| crystal | space group | case | functional | result |
|---|---|---|---|---|
| tetragonal lanthanum antimonide (La2Sb) | #139 | (101) face, terminated by a half-occupied layer of La over La and Sb | r²SCAN+rVV10 | perpendicular relaxation of the outermost lanthanum atoms away from the slab's central plane -0.03 Å |
| La3MnAlSe7 | P63 | - | r²SCAN+rVV10 | La-site Vzz 8.64 ×10²¹ V/m²; ηQ(La) 0.93; magnitude of the La quadrupole coupling constant 43.0 MHz; position of the highest-frequency peak in the lanthanum NQR spectrum 8.35 MHz; Mn-site Vzz -0.38 ×10²¹ V/m²; ηQ(Mn) 0.00 |
| Rh5Cd | P4/mmm | - | WC | electronic density of states near the Fermi level (within about 0.2 eV) 1.324 states/eV per atom |
| m-HfO2 | - | pair made of Y on the Hf site and Lu on the Hf site | DFT-r2SCAN | (0/2-) CTL above the VBM 0.28 eV |
| Ba3MoN4 | Pbca | - | DFT-r2SCAN | Pugh's ratio B/G 2.31; longitudinal acoustic velocity 3.79 km/s; transverse elastic wave velocity vt 1.99 km/s; mean sound velocity vm 2.22 km/s; Debye temperature (ΘD) 238 K; lower limit of lattice thermal conductivity 0.56 W/(m·K) |
| TlSn5Br12 | C2/m | - | r²SCAN+rVV10 | average Bader volume of Tl 32.3 Å³; average Bader volume of Sn 22.9 Å³; average Bader volume of Br 38.3 Å³ |
| La2Pt3Ga4Sn | P-4m2 | - | DFT-r2SCAN | plasma frequency ωp 4.29 eV; vF,rms 5.32 ×10⁵ m/s; electrical resistivity times electron MFP 15.5 ×10⁻¹⁶ Ω m²; minimum plasma frequency 2.27 eV; Drude plasma energy (maximum over directions) 5.00 eV; electrical resistivity times electron mean free path (ρ·λ) for transport along the best axis 11.7 ×10⁻¹⁶ Ω m² |
| orthorhombic ordered Cd0.25Zn0.75O | #31 | at a temperature of 300 K | DFT-r2SCAN | lattice thermal conductivity (kL) 12 W/(m·K); isotope-pure lattice thermal conductivity (LTC) 13 W/(m·K); κph with boundary scattering for 100 nm grains 7.0 W/(m·K); phonon thermal diffusivity Dph 4.7 mm²/s; volumetric specific heat at constant volume 2.64 MJ/(m³ K); anharmonic linewidth/frequency (heat-capacity-weighted, %) 0.97 |